Computed values

2H-AuAlO$_2$ (space group P6$_3$/mmc) | HSE06+D3 | volume of the conventional unit cell (Z = 2): 86.48 Å³
GaTi$_5$Se$_8$ (space group P1) | r2SCAN | unit cell volume: 303.5 Å³ | number of atoms in the cell: 14
MgTi$_2$Fe$_8$Ga (space group R3m) | r2SCAN | cell volume (hexagonal axes, 36 atoms): 470.5 Å³
Ag$_2$HgSiO$_4$ (space group I$\bar{4}$) | MACE-MPA-0 (machine-learned potential) | cell volume (16 atoms): 226.9 Å³
Ba$_{10}$N$_4$SeS$_3$ (space group P1) | HSE12s+SOC | cell volume: 554.6 Å³ | number of atoms in the cell: 18 | volume per atom: 30.81 Å³
Ba$_2$Pd$_3$AgGa$_4$ (space group P$\bar{4}$m2) | r2SCAN | unit cell volume: 217.3 Å³ | number of formula units Z: 1
CsTaB$_2$O$_6$ (space group Pmn2$_1$) | r2SCAN+rVV10 | unit cell volume (20 atoms): 288.4 Å³ | volume per atom: 14.42 Å³
RbK₂Bi (space group Fm-3m) | PBEsol | volume of the conventional unit cell: 641.0 Å³ | number of formula units Z: 4
PtCoO$_2$ delafossite | HSE06 | volume of the conventional unit cell (hexagonal axes): 121.9 Å³ | number of formula units Z: 3
Cs$_2$IrFCl$_5$ (space group I4mm) | PBEsol | unit cell volume (18 atoms): 508.9 Å³
Ag$_6$TiF$_{12}$ (space group R$\bar{3}$) | r2SCAN | volume of the conventional unit cell (hexagonal axes): 844.7 Å³ | number of atoms in the cell: 57
Ga$_2$SnTeSe$_2$ (space group P3m1) | r2SCAN+rVV10 | unit-cell volume (6 atoms): 172.9 Å³ | volume per atom: 28.81 Å³